First-principles data

Task: estimate the r2SCAN with HSE06 band edges result for AgTa on amorphous ZrO2 (remark: a learned potential made the glass; doubtful).
Answer: hole barrier height 4.04 eV

Q: What does r2SCAN with HSE06 band edges give for a-HfO2 with a Zn3Lu metal gate (remark: a learned potential made the glass; doubtful)?
A: The hole barrier height is 4.428 eV.

Q: What does r2SCAN with HSE06 band edges give for a-SiO2 with a Zr3La metal gate (remark: a learned potential made the glass; doubtful)?
A: The hole barrier height is 5.939 eV.

Q: What does r2SCAN with HSE06 band edges give for La on InAlAs2 (001) (remark: this method failed a lab check: a barrier's change between two contacts on one III–V crystal; this method failed a lab check: a barrier's change between two nitrides or other such compounds on Si or Ge)?
A: The hole barrier height is 1.35 eV.

Task: estimate the r2SCAN with hybrid band edges result for amorphous In0.6Y0.4O1.5 on GaN (remark: a learned potential made the glass).
Answer: valence band discontinuity ΔE_v (positive if higher in GaN) 1.556 eV

Task: estimate the r2SCAN with HSE06 band edges result for crystalline Nb3YC4 on amorphous HfSiO4 (remark: a learned potential made the glass; doubtful).
Answer: hole barrier height 4.464 eV

Measurements on Zr on Si find a Schottky barrier for holes of 0.55 eV ((111) face, p-type, polycrystalline contact, photoresponse).
Q: What does r2SCAN with HSE06 band edges give for Zr on Si(001)?
A: The hole barrier height is 1.14 eV.

Q: What does r2SCAN with hybrid band edges give for amorphous Ge0.5Ta0.5O1.37N0.59 on 4H-SiC (remark: a learned potential made the glass)?
A: The valence band discontinuity ΔE_v (positive if higher in 4H-SiC) is 1.223 eV.